Computed values

Task: estimate the hybrid DFT (HSE06) result for orthorhombic Cu3AsTe4 (Pmn21, No. 31) (-1.5% biaxial strain in the (001) plane).
Answer: computed energy gap 0.0 eV

As measured, unstrained CdS (sphalerite, F-43m) has a band gap of 2.4 eV.
Q: What does DD-r²SCANH give for zinc-blende CdS (F-43m) (+2.4% uniaxial strain along [111], other dimensions held)?
A: The computed energy gap is 2.5 eV.

Task: estimate the DFT (r2SCAN) result for BaAu5Ga2 (Immm).
Answer: reflectivity (450 nm) 60 %, reflectivity (550 nm) 70 %, reflectivity (633 nm) 68 % and reflectivity (650 nm) 68 %

Q: What does DFT (r2SCAN) give for tetragonal CoGe3 (I41/acd, No. 142)?
A: The cell volume per atom is 15 Å³ per atom.